Calculated properties

Au3TiTa3O11 (space group R-3c) by r2SCAN → total magnetic moment per formula unit 0.00 μB
Mo$_3$CrN$_4$ (space group C2/m, #12) by LDA → total spin moment 0.00 μB per formula unit
MnMoO$_3$F$_2$ (space group Cmcm, #63) by r2SCAN → total spin moment per formula unit 0.00 μB
SrPtGe$_2$Sb (space group I4mm, #107) by r2SCAN → total magnetic moment 0.00 μB/formula unit
Sc$_3$SbSe$_2$ (space group C2/c, #15) by r2SCAN+rVV10 → total moment μ$_{tot}$ 0.00 μB per formula unit
TiBiFe2O6 (space group No. 146) by rSCAN → total spin moment 0.02 μB per formula unit
Sr3Ru2CrO9 (space group Cmcm) by r2SCAN → net magnetic moment 0.00 μB per formula unit
SnBr$_2$ (space group P$\bar{3}$m1, #164) by r2SCAN → net moment per formula unit 0.00 μB
CoCd$_3$O$_4$ (space group Pm, #6) by LDA → total magnetic moment per formula unit 0.00 μB
PbCaRu$_2$O$_6$ (space group I$\bar{4}$2m, #121) by PBEsol (remark: another spin order may be lower) → magnetic moment 2.08 μB per formula unit
NaMoO$_2$(AsO$_4$) (space group Pca2$_1$, #29) by r2SCAN → magnetic moment 0.00 μB per formula unit
NaGaTe2 (space group No. 122) by HSE06+D3 → magnetic moment per formula unit 0.00 μB